First-principles data

MoBr2Cl2 (P2/c) by r2SCAN+D4 (remark: the magnetic order is undecided) -> magnetization M 0.4 Bohr magnetons per atom
Ba2UZrO6 (barium uranium zirconium oxide) (C2/m) by r2SCAN+U -> average volume per atom 16 Å3/atom
Cr2IrB2 (chromium iridium boride) (Immm) by DFT-r2SCAN -> Curie-Weiss temperature θCW -872 K
Ba2WO5 (barium tungsten oxide) (Pnma), (001)-oriented surface, terminated by Ba over O, from the bulk band edges by DFT-r2SCAN -> E_vac − E_VBM 4.0 eV
PtSiP (Pbca) by DFT-r2SCAN -> number of electrons in occupied 5d states per Pt atom 8.8, barycentre of the filled part of the Pt 5d band referenced to the valence band edge Ev -4.81 eV, number of electrons in occupied 3p states per Si atom 2.6, barycentre of the filled part of the Si 3p band referenced to the valence band edge Ev -4.50 eV, number of electrons in occupied 3p states per P atom 3.6, barycentre of the filled part of the P 3p band referenced to the valence band edge Ev -4.04 eV
Ba2Cu2F7 (barium copper fluoride) (P-1) by DFT-r2SCAN -> convex hull distance ΔE_hull 135 meV atom⁻¹, cohesion energy 4.57 eV per atom, density 4.74 g/cm3
CuAu-ordered copper indium disulfide, platinum at the indium position, sublattice concentration 1/8 by r2SCAN+D3(BJ)-ATM (remark: doubtful) -> total magnetization of the cell 1.074 μB, maximum local spin moment 0.427 μB
TaSi2C3 (P3m1), under uniaxial strain of +1% in the [0001] direction by HSEsol -> lowest ω_opt(Γ) (< 0 if imaginary) 55.93 cm^-1
Sc2SeS2 (Immm), free holes by HSE06 + spin-orbit coupling -> highest power factor normalised by the relaxation time at room temperature with a Seebeck coefficient of magnitude no less than 100 microvolts per K 11 ×10¹⁰ W/(m K² s)
4H-SiC channel with an a-Ca0.5Si0.5O1.29N0.14 dielectric by r2SCAN with hybrid band edges (remark: a learned potential made the glass; this method failed a lab check: barrier for electrons) -> electron tunneling barrier 1.475 eV
Cu2MgSiTe4 (I-42m), magnesium vacancy, at the chemical potential limit most favorable to the defect by r2SCAN+rVV10 with HSE06 band edges (remark: further charges may be stable) -> energy of formation for net charge -1 with the electron chemical potential at the VBM 1.46 eV, energy of formation for net charge -2 with the electron chemical potential at the VBM 1.84 eV
Ti2TaAl3 (Cmmm) by DFT-r2SCAN -> C11 193 GPa, C12 123 GPa, C13 94.8 GPa, C22 194 GPa, C23 96.2 GPa, C33 208 GPa